First-principles data

r²SCAN+rVV10 run on Rb₂(SH)I (space group P2₁/m) finished: E(VB) − E(VB−1) = 0.01 eV
r2SCAN run on BaVPO6 (space group P312), on the lattice of BaVAsO6 (remark: without LO-TO splitting) finished: top zone-centre optical mode = 758 cm^-1
N12 run on TiSnTaS₆ (space group P3m1), -1% uniaxial strain along [11-20] finished: density of states within about 0.2 eV of the Fermi energy = 0.310 states/eV per atom
r²SCAN+rVV10 run on cobalt trichloride (space group R3̄), atomically thin sheet, 1 layer finished: cleavage energy = 0.2 J m⁻²
r2SCAN run on Ca₄CePu₃N₈ (space group R3̄m) finished: formation energy relative to the convex hull = 0.0 meV/atom, cohesion energy = 5.24 eV/atom, D_calc = 7.79 g/cc, SOC-corrected formation energy = -1.500 eV/atom
r2SCAN run on SrCuScSe₃ (space group P2₁/m) finished: high-frequency dielectric constant = 7.28, ionic dielectric constant = 8.58, refractive index n = 2.70, birefringence δ = 0.369, normal-incidence reflectivity from ε∞ = 0.211, electronic polarizability = 22.8 Å³ per formula unit
r²SCAN+rVV10 shifted to the HSE06 gap run on C₁₂H₈N₂O₉P₂VZn₂ (space group P1̄) finished: threshold energy for direct absorption of 1 per micrometer = 4.78 eV, computed E_onset − Eg = 1.49 eV, threshold energy for direct absorption of 10 per micrometer = 4.88 eV, α_dir(589 nm) = 0.00 per μm, maximum theoretical PV efficiency for a 0.5-micrometer-thick absorber (direct absorption only) = 0.2 %
r2SCAN run on Mg₃Ir₂P₂ (space group Cmcm) finished: unscreened intraband plasma energy = 2.43 eV, minimum unscreened ħω_p over polarizations = 1.70 eV, lowest volume plasmon energy Ep = 19.35 eV, solar absorptance of an opaque sample = 50 %, daylight transmittance of a 10 nm film = 37 %, width of the hyperbolic region = 0.00 eV
r2SCAN run on Co₂RuZnN (space group P4/mmm) finished: Co 3d electron count per atom (filled states) = 7.8, normalized first moment of the occupied Co 3d projected density of states about EF = -2.27 eV, Ru 4d electron count per atom (filled states) = 7.4, normalized first moment of the occupied Ru 4d projected density of states about EF = -2.79 eV, Zn 3d electron count per atom (filled states) = 10, normalized first moment of the occupied Zn 3d projected density of states about EF = -7.21 eV
r2SCAN run on ZrCu₄Ag (space group F4̄3m), v_{Cu}× defect, Cu-rich finished: formation energy E_f = 1.2 eV
r2SCAN run on Co₀.₆₉B₀.₁₈Zr₀.₁₃ amorphous alloy (remark: a learned potential made the glass) finished: material density = 8.030 g/cc, formation energy relative to the pure elements = -0.084 eV/atom
r2SCAN run on Hf₆MnBi₂ (space group P6̄2m) finished: computed band gap = 0.0 eV
r2SCAN run on RbNa₅Be₈O₁₁ (space group P1̄) (remark: without LO-TO splitting) finished: top zone-centre optical mode = 1083 cm^-1
r2SCAN run on PrCuAl (space group P6̄2m) finished: bulk modulus B = 73 GPa
r2SCAN run on Ca₂Rh₃As₂ (space group C2/m) finished: 3d-projected local density of states at the Fermi level per eV per calcium atom = 0.26, 4d-projected local density of states at the Fermi level per eV per rhodium atom = 0.77, 4s-projected local density of states at the Fermi level per eV per arsenic atom = 0.025, 4p-projected local density of states at the Fermi level per eV per arsenic atom = 0.43
r2SCAN run on Sr₃In₂Ga₂ (space group C2/m) finished: unscreened intraband plasma energy = 2.95 eV, minimum unscreened ħω_p over polarizations = 1.38 eV, lowest volume plasmon energy Ep = 10.77 eV, plasmonic quality factor −ε1/ε2 at 633 nm = 0.04, solar absorptance of an opaque sample = 47 %, daylight transmittance of a 10 nm film = 29 %
r2SCAN run on zircon-type holmium orthovanadate finished: vib. free energy (50 K) = 72 meV/atom, vib. free energy (100 K) = 70 meV/atom, vib. free energy (200 K) = 60 meV/atom, vib. free energy (298 K) = 43 meV/atom, vib. free energy (600 K) = -44 meV/atom, vib. free energy (1000 K) = -214 meV/atom
r2SCAN run on Ni₂Rh₄Sn₂B (space group I4/mmm), v_{Sn}× defect, Sn-rich finished: unrelaxed defect formation energy = 3.56 eV
r2SCAN run on NaIn₂S₃ (space group P3̄m1) finished: D_calc = 4.52 g/cc, energy relative to competing phases = 60 meV/atom, cohesion energy = 3.37 eV/atom, density of states at the Fermi level = 0.19 per eV per atom
PBE0 run on monoclinic zirconium oxide (space group P2₁/c), La_{Zr}-Si_{Zr} pair finished: acceptor level (0/-) above Ev = 1.53 eV
r²SCAN+rVV10 run on zirconium triiodide (space group P6₃/mcm) finished: bare plasma frequency ωpl = 2.13 eV, square root of the mean-square Fermi velocity = 4.50 ×10⁵ m/s, ρλ = 66.2 ×10⁻¹⁶ Ω m², smallest principal plasma frequency = 0.72 eV, largest intraband plasma frequency = 3.54 eV, electrical resistivity times electron mean free path (ρ·λ) for transport along the best axis = 30.1 ×10⁻¹⁶ Ω m²
r2SCAN run on dinickel boride (space group I4/mcm), -0.5% uniaxial strain along [001] finished: lattice constant a = 4.936 Å, cell length c = 4.193 Å, D_calc = 8.336 g/cc, average nearest-neighbor distance ⟨dNN⟩ = 2.108 Å, shortest Ni–X distance (X in the first shell) = 2.113 Å, longest Ni bond length in the first coordination shell = 2.677 Å; vs experiment: unstrained Ni2B (I4/mcm): a = 4.99 Å, density = 7.9 g/cm³ (298 K)
Boltzmann equation in r²SCAN run on ZrOSe (space group P213) finished: proportion of κL due to wave-like phonon tunnelling at room temperature (Boltzmann equation, r2SCAN) = 1.58 %, κph anisotropy ratio (max/min, 300 K, r2SCAN-BTE) = 1.00, lattice contribution to the thermal conductivity along the least conducting axis at room temperature, calculated by solving the BTE with the r²SCAN functional = 8.10 W m-1 K-1, mean phonon Γ/ω at room temperature (r2SCAN BTE) = 0.65 %, Tr(κL)/3 at room temperature from DFT (r2SCAN) and the Boltzmann transport equation = 8.10 W m-1 K-1, r²SCAN κl,avg at room temperature and grain size d = 20 nm = 2.9 W m-1 K-1
r²SCAN with HSE06 band edges run on InGaAs₂(001) covered by ScRh₃ (remark: this method failed its lab check) finished: electron injection barrier = -0.18 eV, hole injection barrier = 0.70 eV
r²SCAN+rVV10 run on K₂Zn₂BiAs (space group P6̄m2) finished: imaginary part of the interband dielectric function at 0.5 eV = 3.8, imaginary part of the interband dielectric function at 0.75 eV = 3.0, imaginary part of the interband dielectric function at 1 eV = 3.5, imaginary part of the interband dielectric function at 1.25 eV = 4.2, imaginary part of the interband dielectric function at 1.5 eV = 3.8, imaginary part of the interband dielectric function at 2 eV = 3.3
r²SCAN+rVV10 run on CsAuBr4 (space group C2/c) finished: computed smallest direct band-gap energy Eg,dir = 1.69 eV, computed Eg^SOC = 1.55 eV
r2SCAN run on Cr₂V₄Se₉ (space group C2/c) finished: mean Cr Bader volume = 10.8 Å^3, mean V Bader volume = 10.7 Å^3, mean Se Bader volume = 26.3 Å^3
r2SCAN run on Mg2Rh5SnB2 (space group P4/mbm) finished: computed band gap = 0.0 eV
r2SCAN run on Sr₄Au₃Zn (space group Pmm2) finished: unscreened intraband plasma energy = 3.69 eV, minimum unscreened ħω_p over polarizations = 2.92 eV, plasmonic quality factor −ε1/ε2 at 633 nm = 1.1, solar absorptance of an opaque sample = 37 %, daylight transmittance of a 10 nm film = 55 %, ⟨ε2^inter⟩ (800–2500 nm) = 31
r2SCAN run on PuPd6Hg (space group P4/mmm) finished: ρλ along the worst axis = 30.9 ×10⁻¹⁶ Ω m²
r2SCAN run on Ti₄Mo₂Zn₃C₃ (space group C2/c) finished: principal EFG component Vzz at the Mo site = -1.37 ×10²¹ V/m², (Vxx − Vyy)/Vzz at the Mo site = 0.54, Mo NQCC (absolute value) = 0.729 MHz, frequency of the uppermost Mo NQR line = 0.208 MHz
r²SCAN+rVV10 run on SrBi2Se4 (space group R-3m), at 300 K finished: frequency at 50% cumulative lattice thermal conductivity for 100 nm grains = 44 cm^-1, frequency at 90% cumulative lattice thermal conductivity for 100 nm grains = 122 cm^-1